Computed values

hexagonal delafossite copper scandium oxide by an optimally tuned hybrid (PBE-based, with a spin-orbit correction) => calculated smallest vertical gap minus fundamental gap at the optimally tuned hybrid level 0.07 eV